First-principles data

| formula | symmetry | system | functional | remark | result |
|---|---|---|---|---|---|
| BiNi₂ScO₆ | R3, #146 | - | r²SCAN+U | - | shear modulus 78.7 GPa; Young's modulus 205 GPa; Poisson ratio 0.30; density 6.83 g/cm³; hydrostatic bulk modulus 170 GPa; universal anisotropy index 0.08 |
| film of cubic Li₂S(110) on cubic GaAs(110) | - | - | r²SCAN+rVV10 | - | work of separation 1.12 J/m²; shortest distance across 2.46 Å; interface dipole -1.35 eV |
| Mg(OH)2 on MoTe2 | - | - | r²SCAN+rVV10 with HSE06 band edges | this method failed a lab check: barrier for holes | hole barrier from the lower sheet into the upper 0.623 eV |
| AlSb(001) contacted by YSb | - | - | r²SCAN | - | interface energy 0.561 J/m² |
| InGaZnO4 | P2/m | F on O's site next to W on In's site, an ordered alloy | r²SCAN | at or just beyond a band edge in HSE06 | transition level above valence band (+2/+1) 2.29 eV |
| NaSrTiNbO6 | F-43m | - | MACE-MPA-0 (machine-learned potential) | without LO-TO splitting | highest zone-center phonon frequency 864 cm⁻¹ |
| CrSnS₂ | R3̄m, #166 | - | r²SCAN | not the ground state | volume 21.1 Å³ per atom |
| Hf2TiS6 | C2/m | - | r²SCAN+rVV10 | - | hole density of states mass 2.8 m_e; effective density of valence states at 300 K 1.2e+20 per cm³; distance to the next valence band 0.00 eV |
| KCuHgF₆ | P312, #149 | - | r²SCAN | - | magnetisation 0.16 T |
| AlGaN₂(0001) contacted by Nb₅Si₃ | - | - | r²SCAN | - | interface energy 1.83 J/m² |
| TlCuScBr₆ | C2, #5 | - | r²SCAN+rVV10 shifted to the HSE06 gap | - | computed onset above band gap 0.02 eV; onset of direct absorption at 10 per μm 1.48 eV; direct absorption at 589 nm 5.2 per μm; efficiency of an ideal solar cell 0.5 μm thick by direct absorption 32.5 % |
| Hf2Co3Si4 | Pbcn | - | r²SCAN | - | plasma frequency 2.05 eV; rms Fermi velocity 1.99 ×10⁵ m/s; resistivity times mean free path 26.3 ×10⁻¹⁶ Ω m²; lowest plasma frequency 1.98 eV; highest plasma frequency 2.12 eV; resistivity times mean free path along best axis 23.3 ×10⁻¹⁶ Ω m² |
| SrNiIr | Imma | - | r²SCAN | - | elastic constant (C11) 206 GPa; elastic constant (C12) 93.3 GPa; elastic constant (C13) 108 GPa; elastic constant (C22) 165 GPa; elastic constant (C23) 79.1 GPa; elastic constant (C33) 165 GPa |
| cadmium germanium nitride | I4̄2d, #122 | point defect Geᵢ, equilibrated with the crystal's decomposition phases | r²SCAN with HSE06 band edges | further charges may be stable | formation energy with Fermi level in mid gap 4.17 eV |
| Sc₅As₄Te | Immm, #71 | (001) surface plane | r²SCAN | - | work function 3.52 eV |
| Ca₂PdCu₃Sn₄ | P4̄m2, #115 | - | r²SCAN | - | nearest neighbours (Cu–Sn) 2.53 Å; nearest neighbours (Pd–Sn) 2.63 Å; nearest neighbours (Ca–Sn) 3.38 Å |